First-principles data

Within r²SCAN, tetragonal La$_{2}$Rh$_{3}$IrGa$_{4}$ (P$\bar{4}$m2, tetragonal) is found to have a colour CIELAB (L*) of 78, a colour CIELAB (a*) of 0.00, a colour CIELAB (b*) of 5 and a colour CIELAB (C*) of 5.

tetragonal Zr$_{4}$Si$_{3}$Sb$_{5}$ (P$\bar{4}$m2, tetragonal) was studied in r²SCAN, where its colour CIELAB (L*) equals 78, its colour CIELAB (a*) equals -3, its colour CIELAB (b*) equals 0.00 and its colour CIELAB (C*) equals 3.

Within r²SCAN+rVV10, cubic HgSe (Pm$\bar{3}$n, cubic) is found to have a colour CIELAB (L*) of 55, a colour CIELAB (a*) of 9, a colour CIELAB (b*) of -2 and a colour CIELAB (C*) of 9.

tetragonal RhPtIn$_{4}$ (P4/mmm, tetragonal) was studied in r²SCAN, where its colour CIELAB (L*) equals 78, its colour CIELAB (a*) equals 10, its colour CIELAB (b*) equals 12 and its colour CIELAB (C*) equals 16.

Ra2Au (Pnnm) was studied in r²SCAN, where its colour CIELAB (L*) equals 87, its colour CIELAB (a*) equals -6, its colour CIELAB (b*) equals 0.00 and its colour CIELAB (C*) equals 6.

monoclinic Sr$_{2}$RhAu (P2$_{1}$/m, monoclinic) was studied in r²SCAN, where its colour CIELAB (L*) equals 75, its colour CIELAB (a*) equals 0.00, its colour CIELAB (b*) equals 0.00 and its colour CIELAB (C*) equals 1.

Ba2Sr4As3O2 (I4/mmm) was studied in r²SCAN+rVV10, where its colour CIELAB (L*) equals 48, its colour CIELAB (a*) equals 2, its colour CIELAB (b*) equals -14 and its colour CIELAB (C*) equals 14.

Within r²SCAN+rVV10, monoclinic La$_{4}$SbPTe$_{2}$ (P2/m, monoclinic) is found to have a colour CIELAB (L*) of 60, a colour CIELAB (a*) of -2, a colour CIELAB (b*) of -3 and a colour CIELAB (C*) of 4.

orthorhombic CaRu$_{2}$Sb$_{3}$ (Cmcm, orthorhombic) was studied in r²SCAN, where its colour CIELAB (L*) equals 74, its colour CIELAB (a*) equals -1, its colour CIELAB (b*) equals 1 and its colour CIELAB (C*) equals 1.

monoclinic Ba$_{2}$RhAg (P2$_{1}$/m, monoclinic) was studied in r²SCAN, where its colour CIELAB (L*) equals 75, its colour CIELAB (a*) equals 2, its colour CIELAB (b*) equals -3 and its colour CIELAB (C*) equals 3.

Er3AlC (Pm-3m) was studied in r²SCAN, where its colour CIELAB (L*) equals 73, its colour CIELAB (a*) equals 0.00, its colour CIELAB (b*) equals -6 and its colour CIELAB (C*) equals 6.

TaW4Mo (P21/m) was studied in r²SCAN, where its colour CIELAB (L*) equals 78, its colour CIELAB (a*) equals 2, its colour CIELAB (b*) equals 1 and its colour CIELAB (C*) equals 3.

Ca2PtGa6 (P-3m1) was studied in r²SCAN, where its colour CIELAB (L*) equals 84, its colour CIELAB (a*) equals 2, its colour CIELAB (b*) equals 4 and its colour CIELAB (C*) equals 5.

monoclinic La$_{4}$Ni$_{2}$Cu$_{5}$ (P2/m, monoclinic) was studied in r²SCAN, where its colour CIELAB (L*) equals 80, its colour CIELAB (a*) equals 0.00, its colour CIELAB (b*) equals 5 and its colour CIELAB (C*) equals 5.

Hf2S3 (R-3) was studied in r²SCAN, where its colour CIELAB (L*) equals 58, its colour CIELAB (a*) equals 24, its colour CIELAB (b*) equals 19 and its colour CIELAB (C*) equals 31.

hexagonal Nb$_{2}$CuGa$_{3}$ (P6$_{3}$/mmc, hexagonal) was studied in r²SCAN, where its colour CIELAB (L*) equals 78, its colour CIELAB (a*) equals -2, its colour CIELAB (b*) equals 5 and its colour CIELAB (C*) equals 5.

Within r²SCAN, ZrNbMo2 (P4/mmm) is found to have a colour CIELAB (L*) of 78, a colour CIELAB (a*) of 3, a colour CIELAB (b*) of 1 and a colour CIELAB (C*) of 3.

cubic ReO$_{3}$ was studied in r²SCAN, where its colour CIELAB (L*) equals 77, its colour CIELAB (a*) equals 31, its colour CIELAB (b*) equals 71 and its colour CIELAB (C*) equals 78.

rhombohedral Pd$_{3}$AuBi$_{6}$Sb$_{2}$ (R$\bar{3}$, rhombohedral) was studied in r²SCAN+rVV10, where its colour CIELAB (L*) equals 85, its colour CIELAB (a*) equals 0.00, its colour CIELAB (b*) equals 0.00 and its colour CIELAB (C*) equals 0.00.

Mo5P4 (I4/m) was studied in r²SCAN, where its colour CIELAB (L*) equals 77, its colour CIELAB (a*) equals 0.00, its colour CIELAB (b*) equals 3 and its colour CIELAB (C*) equals 3.

Within r²SCAN, tetragonal Nb$_{2}$RhPd (P4/mmm, tetragonal) is found to have a colour CIELAB (L*) of 85, a colour CIELAB (a*) of -1, a colour CIELAB (b*) of 10 and a colour CIELAB (C*) of 10.

CeRh2 (Fd-3m) was studied in r²SCAN, where its colour CIELAB (L*) equals 83, its colour CIELAB (a*) equals 0.00, its colour CIELAB (b*) equals 3 and its colour CIELAB (C*) equals 3.

monoclinic Ga$_{6}$Al$_{5}$ (C2/m, monoclinic) was studied in r²SCAN, where its colour CIELAB (L*) equals 94, its colour CIELAB (a*) equals 0.00, its colour CIELAB (b*) equals -1 and its colour CIELAB (C*) equals 1.

Within r²SCAN, tetragonal BaCu$_{5}$In (I$\bar{4}$m2, tetragonal) is found to have a colour CIELAB (L*) of 80, a colour CIELAB (a*) of 8, a colour CIELAB (b*) of 6 and a colour CIELAB (C*) of 10.